Calculated properties

r2SCAN meta-GGA predicts that NbW2Co4 intermetallic (space group I4mm, no. 107) (on the lattice of NbW2Mo4) has a mean NN distance of 2.722 Å and an average Co-site bond length (8 nearest neighbors) of 2.731 Å.
r2SCAN meta-GGA predicts that the francium silver copper selenide FrAgCu2Se2 (space group C2/m, no. 12) (+2% biaxial strain in the (010) plane, other dimensions held) has a mean NN distance of 2.573 Å, a shortest Se nearest-neighbour distance of 2.280 Å and a largest Se–ligand distance in the first coordination shell of 2.541 Å.
DFT (PBEsol) predicts that a (0001) film of Fe2Co2Ge (about 12 Å thick (on the ordered crystal's own axes), with Mn for the outermost Fe) has a mean NN distance of 2.388 Å, a thickness t measured between outermost atomic centres of 11.46 Å and a substituent–host NN distance in the slab of 2.476 Å.
HSE06+D3 predicts that a sheet of Sb2AsS2 (space group C2/m) (3 layers) has a mean NN distance of 2.443 Å, a thickness t measured between outermost atomic centres of 13.62 Å and an average spacing between neighboring layers of 5.404 Å.
r2SCAN meta-GGA predicts that a (10-10) slab of Sc3Pt4In intermetallic (space group R-3m, no. 166) (4.0 Å film) has a mean NN distance of 2.621 Å, a separation of the film's two opposite outermost atomic planes of 2.939 Å and a shortest interatomic contact of 2.447 Å.
DFT (PBEsol) predicts that FePtNi3 intermetallic (space group Cmcm, no. 63) (on the lattice of FeCoNi3) has a mean NN distance of 2.403 Å and an average Pt-site bond length (12 nearest neighbors) of 2.512 Å.
r2SCAN meta-GGA gives a (11-20) slab of CoNi2Cu5 intermetallic (space group R3m, no. 160) (5.0 Å film) a mean NN distance of 2.397 Å, a separation of the film's two opposite outermost atomic planes of 3.629 Å and a shortest interatomic contact of 2.329 Å.
r2SCAN meta-GGA predicts that NbW7 (space group P4/mmm) (+3.6% uniaxial strain along [110], other dimensions held) has a mean NN distance of 2.785 Å, a shortest W nearest-neighbour distance of 2.781 Å and a largest W–ligand distance in the first coordination shell of 2.797 Å.
r2SCAN meta-GGA gives the (11-20) surface of KZrTe2 (space group R3m) (6.1 Å film) a mean NN distance of 3.009 Å, a separation of the film's two opposite outermost atomic planes of 5.255 Å and a shortest interatomic contact of 2.816 Å.
HSE06 hybrid DFT predicts that a (100)-oriented IrSiTe surface (space group P21/c, no. 14) (5.8 Å film) has a mean NN distance of 2.401 Å, a separation of the film's two opposite outermost atomic planes of 4.227 Å and a shortest interatomic contact of 2.282 Å.
HSE06 hybrid DFT predicts that SrMg2Bi2 intermetallic (space group I4/mmm, no. 139) (+2% biaxial strain in the (001) plane, other dimensions held) has a mean NN distance of 3.138 Å, a shortest Sr nearest-neighbour distance of 3.784 Å and a largest Sr–ligand distance in the first coordination shell of 3.784 Å.
r2SCAN+D3(BJ) predicts that Sn4S6TeSe (space group Pm, no. 6) (on the lattice of W4S6TeSe) has a mean NN distance of 2.458 Å and an average Sn-site bond length (6 nearest neighbors) of 2.722 Å.
r2SCAN meta-GGA gives Mg2Hg6S5Se3 (space group P3m1, no. 156) (+2.4% biaxial strain in the (11-20) plane, other dimensions held) a mean NN distance of 2.590 Å, a shortest Se nearest-neighbour distance of 2.604 Å and a largest Se–ligand distance in the first coordination shell of 2.723 Å.
r2SCAN meta-GGA gives a (110) slab of Mg3Sc4Rh intermetallic (space group P4/mmm, no. 123) (9.2 Å film) a mean NN distance of 2.934 Å, a separation of the film's two opposite outermost atomic planes of 6.973 Å and a shortest interatomic contact of 2.576 Å.
DFT (PBEsol) predicts that the (110) surface of SrY3In2 (space group Pmc21) (14.0 Å film) has a mean NN distance of 3.161 Å, a separation of the film's two opposite outermost atomic planes of 12.45 Å and a shortest interatomic contact of 3.029 Å.
r2SCAN meta-GGA gives delta2-molybdenum mononitride (+5.4% shear strain between [11-20] and [1-100]) a mean NN distance of 2.168 Å, a shortest N nearest-neighbour distance of 2.168 Å and a largest N–ligand distance in the first coordination shell of 2.181 Å.
r2SCAN meta-GGA gives Sn2Ge2SeTe3 (space group Cm) (+3% shear strain between [010] and [001]) a mean NN distance of 2.781 Å, a shortest Sn nearest-neighbour distance of 2.830 Å and a largest Sn–ligand distance in the first coordination shell of 3.391 Å.
r2SCAN meta-GGA gives the palladium platinum silicide PdPt3Si4 (space group P-1, no. 2) (-4.5% uniaxial strain along [100], other dimensions held) a mean NN distance of 2.396 Å, a shortest Pt nearest-neighbour distance of 2.386 Å and a largest Pt–ligand distance in the first coordination shell of 2.918 Å.
HSE06 hybrid DFT predicts that the sodium barium cobalt hydride NaBaCoH6 (space group F-43m, no. 216) (+2.25% shear strain between [110] and [001]) has a mean NN distance of 1.794 Å, a shortest Co nearest-neighbour distance of 1.547 Å and a largest Co–ligand distance in the first coordination shell of 1.549 Å.
r2SCAN+rVV10 gives a sheet of PdTeO3 (space group P21/m) (2 layers) a mean NN distance of 1.919 Å, a thickness t measured between outermost atomic centres of 10.56 Å and an average spacing between neighboring layers of 6.221 Å.
r2SCAN meta-GGA predicts that MoWIr4Al2 (space group P4/mmm) (on the lattice of MoWIr4Ga2) has a mean NN distance of 2.647 Å and an average Al-site bond length (12 nearest neighbors) of 2.684 Å.
r2SCAN meta-GGA gives the magnesium copper phosphide Mg3Cu3P4 (space group P-43m, no. 215) (on the lattice of Mg3Cu3As4) a mean NN distance of 2.497 Å and an average P-site bond length (6 nearest neighbors) of 2.536 Å.
DFT (PBEsol) predicts that MnFe5Pt2 intermetallic (space group I4/mmm, no. 139) (on the lattice of MnFe5Co2) has a mean NN distance of 2.421 Å and an average Pt-site bond length (8 nearest neighbors) of 2.421 Å.
r2SCAN meta-GGA gives Ca2CdPSb (space group Cmc21, no. 36) (+1% uniaxial strain along [100], other dimensions held) a mean NN distance of 2.800 Å, a shortest Ca nearest-neighbour distance of 2.860 Å and a largest Ca–ligand distance in the first coordination shell of 3.632 Å.
DFT (PBEsol) gives a (010)-oriented SnSi3CGe3 surface (space group Amm2, no. 38) (20.6 Å film) a mean NN distance of 2.225 Å, a separation of the film's two opposite outermost atomic planes of 21.01 Å and a shortest interatomic contact of 1.906 Å.
HSE06 hybrid DFT gives the (100) surface of In2Al3Sb5 (space group I-4m2) (4.5 Å film) a mean NN distance of 2.659 Å, a separation of the film's two opposite outermost atomic planes of 3.446 Å and a shortest interatomic contact of 2.608 Å.
r2SCAN+D3(BJ) predicts that Sn2SiS2Se4 (space group P3m1, no. 156) (on the lattice of Sn2GeS2Se4) has a mean NN distance of 2.591 Å and an average Si-site bond length (6 nearest neighbors) of 2.493 Å.
r2SCAN meta-GGA gives MgAgInSn intermetallic (space group P3m1, no. 156) (on the lattice of MgPdInSn) a mean NN distance of 2.735 Å and an average Ag-site bond length (8 nearest neighbors) of 2.765 Å.